Calculated properties

We ran r2SCAN+SOC on holes in TmPb₂SbO₆ (No. 148) and found that its highest power factor over relaxation time (300 K) is 18 ×10¹⁰ W/(m K² s), its highest power factor over relaxation time (600 K) is 40 ×10¹⁰ W/(m K² s) and its highest power factor over relaxation time (900 K) is 53 ×10¹⁰ W/(m K² s).
When holes in MgAg₂SiSe₄ (No. 121) is calculated with r2SCAN+SOC, the highest power factor over relaxation time (300 K) is 15 ×10¹⁰ W/(m K² s), the highest power factor over relaxation time (600 K) is 33 ×10¹⁰ W/(m K² s) and the highest power factor over relaxation time (900 K) is 44 ×10¹⁰ W/(m K² s).
We ran HSE06+SOC on holes in NbIrSn (F-43m) and found that its highest power factor over relaxation time (300 K) is 32 ×10¹⁰ W/(m K² s), its highest power factor over relaxation time (600 K) is 98 ×10¹⁰ W/(m K² s) and its highest power factor over relaxation time (900 K) is 150 ×10¹⁰ W/(m K² s).
When electrons in the conduction band of Be₂GeSiP₄ (No. 82) is calculated with HSE06+SOC, the highest power factor over relaxation time (with a coefficient of at least 100 microvolt per K, 300 K) is 2.3 ×10¹⁰ W/(m K² s) and the highest power factor over relaxation time (with a coefficient of at least 100 microvolt per K, 600 K) is 24 ×10¹⁰ W/(m K² s).
We ran HSE06+SOC on electrons in the conduction band of Cs₂TeOF₄ (No. 63) and found that its highest power factor over relaxation time (300 K) is 13 ×10¹⁰ W/(m K² s), its highest power factor over relaxation time (600 K) is 24 ×10¹⁰ W/(m K² s) and its highest power factor over relaxation time (900 K) is 26 ×10¹⁰ W/(m K² s).
We ran HSE06+SOC on holes in B20 RhGe (P213) and found that its highest power factor over relaxation time (300 K) is 12 ×10¹⁰ W/(m K² s), its highest power factor over relaxation time (600 K) is 30 ×10¹⁰ W/(m K² s) and its highest power factor over relaxation time (900 K) is 35 ×10¹⁰ W/(m K² s).
We ran HSE06+SOC on holes in Pd₄Zr₂HfSb₄ (No. 121) and found that its highest power factor over relaxation time (300 K) is 18 ×10¹⁰ W/(m K² s), its highest power factor over relaxation time (600 K) is 46 ×10¹⁰ W/(m K² s) and its highest power factor over relaxation time (900 K) is 65 ×10¹⁰ W/(m K² s).
We ran r2SCAN+SOC on holes in orthorhombic Ru₂Si₃ (remark: The undoped crystal's own electrons and holes change the coefficient by 10 μV/K or more up to 10¹⁸ per cm³ at 900 K, and the second set's often at heavier doping and lower temperature too. Those values hang on the gap, and on giving electrons and holes the same relaxation time. HSE06 gives these bands a gap of 1.08 eV) and found that its highest power factor over relaxation time (300 K) is 2.6 ×10¹⁰ W/(m K² s), its highest power factor over relaxation time (600 K) is 6.7 ×10¹⁰ W/(m K² s) and its highest power factor over relaxation time (900 K) is 11 ×10¹⁰ W/(m K² s).
When holes in chalcopyrite MgSiN2 (I-42d) is calculated with r2SCAN+SOC, the highest power factor over relaxation time (300 K) is 30 ×10¹⁰ W/(m K² s), the highest power factor over relaxation time (600 K) is 55 ×10¹⁰ W/(m K² s) and the highest power factor over relaxation time (900 K) is 64 ×10¹⁰ W/(m K² s).
We ran HSE06+SOC on holes in In₃AsP₂ (No. 9) and found that its highest power factor over relaxation time (with a coefficient of at least 100 microvolt per K, 300 K) is 8.2 ×10¹⁰ W/(m K² s) and its highest power factor over relaxation time (with a coefficient of at least 100 microvolt per K, 600 K) is 34 ×10¹⁰ W/(m K² s).
We ran HSE06+SOC on holes in half-Heusler SnRhNb and found that its highest power factor over relaxation time (300 K) is 55 ×10¹⁰ W/(m K² s), its highest power factor over relaxation time (600 K) is 140 ×10¹⁰ W/(m K² s) and its highest power factor over relaxation time (900 K) is 180 ×10¹⁰ W/(m K² s).
We ran HSE06+SOC on electrons in the conduction band of RhCuO₂ (No. 194) and found that its highest power factor over relaxation time (300 K) is 20 ×10¹⁰ W/(m K² s), its highest power factor over relaxation time (600 K) is 59 ×10¹⁰ W/(m K² s) and its highest power factor over relaxation time (900 K) is 99 ×10¹⁰ W/(m K² s).
When holes in ZrHfBa₂S₆ (No. 225) is calculated with r2SCAN+SOC (remark: The undoped crystal's own electrons and holes change the coefficient by 10 μV/K or more up to 10¹⁹ per cm³ at 900 K, and the second set's often at heavier doping and lower temperature too. Those values, of which some even have their sign reversed, hang on the gap, and on giving electrons and holes the same relaxation time. r2SCAN usually makes a gap too narrow. HSE06 gives these bands a gap of 1.25 eV), the highest power factor over relaxation time (300 K) is 24 ×10¹⁰ W/(m K² s), the highest power factor over relaxation time (600 K) is 56 ×10¹⁰ W/(m K² s) and the highest power factor over relaxation time (900 K) is 86 ×10¹⁰ W/(m K² s).
We ran r2SCAN+SOC on holes in In₂SeS (No. 156) (remark: The undoped crystal's own electrons and holes change the coefficient by 10 μV/K or more up to 10¹⁸ per cm³ at 900 K, and the second set's often at heavier doping and lower temperature too. Those values hang on the gap, and on giving electrons and holes the same relaxation time. r2SCAN usually makes a gap too narrow. HSE06 gives these bands a gap of 1.04 eV) and found that its highest power factor over relaxation time (300 K) is 6.4 ×10¹⁰ W/(m K² s), its highest power factor over relaxation time (600 K) is 16 ×10¹⁰ W/(m K² s) and its highest power factor over relaxation time (900 K) is 26 ×10¹⁰ W/(m K² s).
When holes in TbAsO₄ (No. 141) is calculated with HSE06, the highest power factor over relaxation time (300 K) is 33 ×10¹⁰ W/(m K² s), the highest power factor over relaxation time (600 K) is 58 ×10¹⁰ W/(m K² s) and the highest power factor over relaxation time (900 K) is 66 ×10¹⁰ W/(m K² s).
When electrons in the conduction band of NiCuSbS₃ (No. 19) is calculated with r2SCAN+SOC (remark: The undoped crystal's own electrons and holes change the coefficient by 10 μV/K or more up to 10¹⁹ per cm³ at 600 K and up to 10²⁰ at 900 K, and the second set's often at heavier doping and lower temperature too. Those values, of which some even have their sign reversed, hang on the gap, and on giving electrons and holes the same relaxation time. r2SCAN usually makes a gap too narrow), the highest power factor over relaxation time (300 K) is 16 ×10¹⁰ W/(m K² s), the highest power factor over relaxation time (600 K) is 27 ×10¹⁰ W/(m K² s) and the highest power factor over relaxation time (900 K) is 30 ×10¹⁰ W/(m K² s).